When HfVO4 (space group P2/c) is calculated with r2SCAN+U with independent particles and r2SCAN+U's gap, where absorption reaches 1 per μm (remark: by direct transitions alone, 1.02 eV above the indirect gap), the photon energy at which the absorption coefficient reaches 1 μm⁻¹ is 2.20 eV. We ran r2SCAN+rVV10 with independent particles and HSE06's gap, where absorption reaches 1 per μm on BaCu2O4 (space group Cmmm) (remark: by direct transitions alone, 0.53 eV above the indirect gap) and found that its photon energy at which the absorption coefficient reaches 1 μm⁻¹ is 3.19 eV.